DFT results

Ruddlesden-Popper strontium orthotitanate / r2SCAN / phonon-induced slope of Eg(T) at 300 K without thermal expansion -0.21 meV/K / electron-phonon zero-point renormalization of the band gap (fixed lattice) -438 meV / explicit electron-phonon contribution to the Eg shift at 300 K (zero-point plus thermal) -451 meV
hexagonal Ta2V3Ir in P63/mmc / r2SCAN / real part of the relative permittivity at 633 nm 4.6 / optical dielectric constant (imaginary part, 633 nm) 36
γ-Y2Si2O7 in P21/c, Cd substituting for Y, 1 in 8 / AM05 / net magnetic moment of the simulation cell (spin only) 0.993 Bohr magnetons / maximum spin magnetic moment on a single atom 0.179 Bohr magnetons
orthorhombic NiSbTe in Pmn21 / r2SCAN / N_3d(EF) of Ni in states/(eV·Ni atom) 0.73 / N_5s(EF) of Sb in states/(eV·Sb atom) 0.10 / N_5p(EF) of Sb in states/(eV·Sb atom) 0.37 / N_5s(EF) of Te in states/(eV·Te atom) 0.051 / N_5p(EF) of Te in states/(eV·Te atom) 0.43